First-principles data

* Sr6YGa(BO3)6 (space group R-3): r2SCAN meta-GGA maximum phonon wavenumber 1361 cm^-1, zone-center wavenumber ν_LO of the highest longitudinal mode 1349 cm^-1, average phonon wavenumber 473 cm^-1, Θ_D from the first moment of the phonon DOS 908 K, largest gap in the phonon spectrum 252 cm^-1, zero-point energy 88.0 meV atom⁻¹
* Ti5Ge2Bi (space group I4/mcm): r2SCAN meta-GGA mean Bader atomic volume of titanium 12.9 Å3, mean Bader atomic volume of germanium 22.0 Å3, mean Bader atomic volume of bismuth 30.2 Å3
* Li6SbO5I (space group F-43m): SevenNet-l3i5 (machine-learned potential) wavenumber of the lowest-lying optical phonon at the Brillouin zone centre (negative if imaginary) 84.87 cm^-1
* BaY2TiO6 (space group R3): r2SCAN meta-GGA volume 13.7 Å³ per atom
* Li2Ag(CO3)2 (space group P-1): HSE06 hybrid DFT calculated electronic band gap 2.10 eV
* C5H6ClCrNO3 (space group Cc): r2SCAN+rVV10 electron effective mass m_n* (density of states) 18 m0, conduction band effective density of states N_c at 300 K 1.9e+21 per cm³, energy of the next conduction band above the lowest one 0.00 eV, hole effective mass 24 m0, valence band DOS mass 20 m0, 300 K effective density of valence-band states N_V 2.2e+21 per cm³
* Y6SiSe2S3 (space group C2/m): r2SCAN meta-GGA single-crystal elastic constant C46 23.4 GPa
* GdPtSb (space group F-43m), (100) surface, ending in half a plane of Pt over GdSb: r2SCAN meta-GGA azimuthally averaged tensile surface stress 0.1 N/m
* ZrFe6Ga6 (space group Immm), (011) surface: r2SCAN meta-GGA work function 4.22 eV
* Y2CO (space group R-3m): r2SCAN meta-GGA formation energy per atom -1.95 eV/atom
* C20H24 (space group R-3): r2SCAN+rVV10 m_e* 2.10 m0
* CoAuCu (space group P3m1), +2% biaxial strain in the (11-20) plane: r2SCAN+rVV10 volume 13.9 Å³ per atom
* Hf3Pd12Ga (space group P4/mmm): r2SCAN meta-GGA mean Bader atomic volume of hafnium 12.3 Å3, mean Bader atomic volume of palladium 16.6 Å3, mean Bader atomic volume of gallium 12.5 Å3
* Ir2GaAs (space group Pmn21): r2SCAN+rVV10 bulk modulus B 192 GPa
* V4SnGeC2 (space group P-6m2): r2SCAN meta-GGA unscreened intraband plasma energy 3.86 eV, unscreened plasma energy (minimum over polarisation directions) 2.48 eV, lowest-energy plasmon 17.78 eV, solar absorptivity of the opaque material 44 %, T_lum (film thickness 10 nm) 27 %, spectral width of the indefinite-permittivity range 0.00 eV
* NiCoFeO4 (space group Imma), at 600 K: r2SCAN+U 50% thermal conductivity accumulation frequency at 100 nm grain size 117 cm^-1, 90% thermal conductivity accumulation frequency at 100 nm grain size 310 cm^-1
* Hf2FeNiIr2Al2 (space group P-4m2): r2SCAN meta-GGA volume scaling exponent of the magnetic moment 4.95, incompressibility K 191 GPa
* Al6As5Sb (space group P3m1), +3% biaxial strain in the (0001) plane: HSE06 hybrid DFT calculated electronic band gap 1.37 eV
* Mn3Fe9C4 (space group P1): r2SCAN meta-GGA calculated electronic band gap 0.00 eV
* RbMnVCl6 (space group C2): r2SCAN+U+rVV10 magnetization 0.32 T
* titanium monoxide (space group P-62m): DFT-LDA density of states within about 0.4 eV of the Fermi energy 0.281 states/eV per atom
* HoCu2In (space group Fm-3m), manganese on the copper site, 1 in 16: PET-OMat-S (machine-learned potential) energy of substitution 0.95 eV
* MgRh6SiP3 (space group P-6m2): r2SCAN meta-GGA 450 nm reflectance 45 %, 550 nm reflectance 49 %, 633 nm reflectance 49 %, 650 nm reflectance 49 %
* ScAsTe (space group P4/nmm): PET-MAD-S 1.6 (machine-learned potential) wavenumber of the lowest-lying optical phonon at the Brillouin zone centre (negative if imaginary) 52.74 cm^-1
* ThCr2Si2-type PrNi2As2: r2SCAN meta-GGA Pr 5d contribution to N(E_F) in states per eV per Pr atom 0.40, Ni 3d contribution to N(E_F) in states per eV per Ni atom 0.46, As 4s contribution to N(E_F) in states per eV per As atom 0.032, As 4p contribution to N(E_F) in states per eV per As atom 0.24
* wolframite-type scandium tantalate (space group P2/c), -1% uniaxial strain along [010]: G0W0+BSE lowest direct exciton binding energy 0.690 eV, refractive index at 589 nm including excitonic effects 2.204
* ScAgSe2 (space group C2/m): r2SCAN meta-GGA hole conductivity effective mass (directional harmonic mean) 0.336 m0, maximum zone-centre phonon frequency ω_max of the modelled cell 263.8 cm^-1
* LaMg6Zn6 (space group Immm): r2SCAN meta-GGA unscreened intraband plasma energy 4.81 eV, unscreened plasma energy (minimum over polarisation directions) 3.77 eV, lowest-energy plasmon 11.75 eV, Q_LSP (−ε′/ε″) at 633 nm 0.93, solar absorptivity of the opaque material 26 %, T_lum (film thickness 10 nm) 16 %
* Ca4Pd3Zn (space group Pmm2): r2SCAN meta-GGA number of electrons in occupied 4d states per Pd atom 9.7, band center ε_4d − E_F of occupied Pd states -2.79 eV, number of electrons in occupied 3d states per Zn atom 10, band center ε_3d − E_F of occupied Zn states -7.45 eV
* ZrNi2In5 (100) (space group I4/mmm), 10.8 Å film: r2SCAN meta-GGA work function 4.27 eV
* BaTa2V2O11 (space group R-3m): r2SCAN meta-GGA energy above the hull (EAH) 0.0 meV atom⁻¹, cohesive energy 6.65 eV/atom, density 5.13 g/cm3, SOC-corrected formation energy -2.986 eV/atom
* In3(BF4)F2 (space group Cmcm): r2SCAN+rVV10 shifted to the HSE06 gap long-wavelength limit of the optical refractive index n_∞ 1.96, optical dielectric constant 3.85, refractive index at a wavelength of 589 nm 2.12, double refraction at long wavelengths 0.287, optical birefringence at 589 nm 0.445, Abbe value 7.0